{"compound": "MoV2CrO6", "space_group": "R3", "method": "HSE", "sizes of the largest moments within atomic spheres (Cr) [μB]": 2.46, "sizes of the largest moments within atomic spheres (Mo) [μB]": 1.55, "sizes of the largest moments within atomic spheres (V) [μB]": 1.52}
{"compound": "KMnCO7P", "space_group": "P21", "method": "HSE", "sizes of the largest moments within atomic spheres (Mn) [μB]": 2.71}
{"compound": "K4O12Cl", "space_group": "Im-3", "method": "HSE", "sizes of the largest moments within atomic spheres (O) [μB]": 0.46}
{"compound": "PdCuBi2O6", "space_group": "P21/c", "method": "HSE", "sizes of the largest moments within atomic spheres (Cu) [μB]": 0.71}
{"compound": "IrHfSr2O6", "space_group": "C2/m", "method": "HSE", "sizes of the largest moments within atomic spheres (Ir) [μB]": 0.52}
{"compound": "BaAgCuCl5", "space_group": "C2/c", "method": "HSE", "sizes of the largest moments within atomic spheres (Cu) [μB]": 0.63}
{"compound": "Na2CeVCl8", "space_group": "P2/m", "method": "HSE", "sizes of the largest moments within atomic spheres (V) [μB]": 1.75, "sizes of the largest moments within atomic spheres (Ce) [μB]": 0.98}
{"compound": "WRbBr6", "space_group": "C2/c", "method": "HSE", "sizes of the largest moments within atomic spheres (W) [μB]": 0.68}
{"compound": "AmFe2RaO5", "space_group": "P4/nmm", "method": "HSE", "sizes of the largest moments within atomic spheres (Am) [μB]": 5.56, "sizes of the largest moments within atomic spheres (Fe) [μB]": 3.78, "sizes of the largest moments within atomic spheres (O) [μB]": 0.21}
{"compound": "Rb2Ce3O6", "space_group": "C2/m", "method": "HSE", "sizes of the largest moments within atomic spheres (Ce) [μB]": 0.63}
{"compound": "Fe4ZnCuO8", "space_group": "R3m", "method": "HSE", "sizes of the largest moments within atomic spheres (Fe) [μB]": 4.01, "sizes of the largest moments within atomic spheres (Cu) [μB]": 0.77, "sizes of the largest moments within atomic spheres (O) [μB]": 0.32}
{"compound": "HfNiF6", "space_group": "R-3", "method": "HSE", "sizes of the largest moments within atomic spheres (Ni) [μB]": 1.78}
{"compound": "CuSr2F6", "space_group": "Cmce", "method": "HSE", "sizes of the largest moments within atomic spheres (Cu) [μB]": 0.81}
{"compound": "CuRbBr2F", "space_group": "P21/m", "method": "HSE", "sizes of the largest moments within atomic spheres (Cu) [μB]": 0.67, "sizes of the largest moments within atomic spheres (Br) [μB]": 0.11}